DFT results

Q: What does r2SCAN+rVV10 give for SrRuO3 (100) (Pnma) grown on ZrOS (110) (P2_13)?
A: The shortest distance across the interface is 2.16 Å and the interface dipole potential step ΔV is -0.911 eV.

Task: estimate the r2SCAN+rVV10 result for NbAs (103) (I4_1md) grown on LaAlO3 (11-20) (R-3c).
Answer: shortest distance across the interface 2.04 Å and interface dipole potential step ΔV 0.94 eV

Task: estimate the r2SCAN+rVV10 result for Pd3S (001) (Cmcm) grown on La2O2S (0001) (P-3m1).
Answer: shortest distance across the interface 2.06 Å

Task: estimate the r2SCAN+rVV10 result for MoTe2 (001) (P2_1/m) grown on Si2N2O (110) (Cmc2_1).
Answer: shortest distance across the interface 2.80 Å and interface dipole potential step ΔV -0.992 eV

Q: What does r2SCAN+rVV10 give for Au (110) (Fm-3m) grown on ScF3 (110) (Pm-3m), fit 2?
A: The shortest distance across the interface is 2.77 Å and the interface dipole potential step ΔV is -1.47 eV.

Task: estimate the r2SCAN+rVV10 result for NbPd3 (001) (I4/mmm) grown on Zn3P2 (001) (P4_2/nmc).
Answer: shortest distance across the interface 2.38 Å and interface dipole potential step ΔV 0.254 eV

Q: What does r2SCAN+rVV10 give for Fe (100) (Im-3m) grown on GeO2 (100) (P4_2/mnm)?
A: The shortest distance across the interface is 1.94 Å and the interface dipole potential step ΔV is -1.87 eV.

Q: What does r2SCAN+rVV10 give for Zr5Si3 (0001) (P6_3/mcm) grown on GaGeTe (0001) (R-3m)?
A: The shortest distance across the interface is 2.82 Å and the interface dipole potential step ΔV is -1.78 eV.

Q: What does r2SCAN+rVV10 give for Pm-3m TbZn(110) on Fd-3m La2Zr2O7(110)?
A: The shortest distance across the interface is 2.13 Å and the interface dipole potential step ΔV is 1.38 eV.

Task: estimate the r2SCAN+rVV10 result for AlGaN2 (100) (Pmc2_1) [wurtzite (11-20)] grown on SiO2 (10-10) (P3_221).
Answer: shortest distance across the interface 1.73 Å

Q: What does r2SCAN+rVV10 give for Pm-3m CsCl(110) on Fd-3m Si(111), fit 2?
A: The shortest distance across the interface is 2.19 Å.

Task: estimate the r2SCAN+rVV10 result for WN (10-10) (P-6m2) grown on PbTiO3 (100) (P4mm).
Answer: shortest distance across the interface 2.13 Å and interface dipole potential step ΔV 1.05 eV

Task: estimate the r2SCAN+rVV10 result for Pmmn Ag3Sn(001) on P42/nmc HfO2(001), fit 3.
Answer: shortest distance across the interface 2.35 Å and interface dipole potential step ΔV -0.0679 eV

Task: estimate the r2SCAN+rVV10 result for Fd-3m C(110) on P-3m1 SrMg2N2(0001), fit 2.
Answer: shortest distance across the interface 2.28 Å

Q: What does r2SCAN+rVV10 give for NbAs2 (001) (C2/m) grown on CaO2H2 (0001) (P-3m1), fit 2?
A: The shortest distance across the interface is 2.22 Å and the interface dipole potential step ΔV is 2.91 eV.

Task: estimate the r2SCAN+rVV10 result for YPt3 (110) (Pm-3m) grown on CaB2O4 (001) (Pbcn).
Answer: shortest distance across the interface 2.17 Å and interface dipole potential step ΔV 1.03 eV